Computed values

Na2MoO4 (Cmcm)
functional: r2SCAN+U
total spin moment: 0.00 μB per formula unit

cubic MnN (F-43m)
functional: r2SCAN+rVV10
total spin moment: 0.00 μB per formula unit

rhombohedral MnCo4In3 (R-3m)
functional: DFT (PBEsol)
remark: another spin order may be lower
total spin moment: 5.39 μB per formula unit

orthorhombic Ga2SiS5 (I222)
functional: r2SCAN+rVV10
total spin moment: 0.00 μB per formula unit

cubic MgPd6O8 (Fm-3m)
functional: r2SCAN meta-GGA
remark: the magnetic order is undecided
total spin moment: 1.31 μB per formula unit

hexagonal BaNb16V9Cr12Si8 (P-6m2)
functional: r2SCAN meta-GGA
total spin moment: 0.59 μB per formula unit

orthorhombic TiNbMn (Imma)
functional: r2SCAN meta-GGA
total spin moment: 0.58 μB per formula unit

Ni2In-type Mn2Sn
functional: DFT-LDA
remark: other calculations of this phase find no net moment
total spin moment: 5.31 μB per formula unit

LiTlPo (P63mc)
functional: r2SCAN+rVV10
total spin moment: 0.00 μB per formula unit

trigonal Ga35BSe36 (P3m1)
functional: HSE06+D3
total spin moment: 0.00 μB per formula unit

tetragonal Hf5MoCo4 (P4/mmm)
functional: PBEsol+SOC
remark: another spin order may be lower
total spin moment: 1.87 μB per formula unit

cubic Bi2SbAs (Fd-3m)
functional: r2SCAN+rVV10
total spin moment: 0.00 μB per formula unit

B2 FeRh
functional: r2SCAN meta-GGA
total spin moment: 4.41 μB per formula unit

NdNi2Al3 (P6/mmm)
functional: r2SCAN meta-GGA
remark: 4f moments left out
total spin moment: 0.00 μB per formula unit

orthorhombic CaNbO3
functional: r2SCAN meta-GGA
remark: the magnetic order is undecided
total spin moment: 0.00 μB per formula unit

Li6FeV(CO3)2(PO4)2 (Pm)
functional: r2SCAN+U
total spin moment: 0.00 μB per formula unit